DFT results

[r2SCAN meta-GGA] TiW2SnS8 [C2/m]: conventional cell volume = 499.7 Å³, number of formula units Z = 2, volume per atom = 20.82 Å³
[r2SCAN meta-GGA] α-Cr: conventional cell volume (2 atoms) = 25.98 Å³
[r2SCAN meta-GGA] CaFe6Al6 intermetallic [Immm, no. 71]: conventional cell volume = 369.5 Å³, number of formula units Z = 2, volume per atom = 14.21 Å³
[r2SCAN meta-GGA] lanthanum aluminum gallium oxide La2AlGaO6 [R-3, no. 148]: conventional cell volume (hexagonal axes) = 340.5 Å³, number of atoms in the cell = 30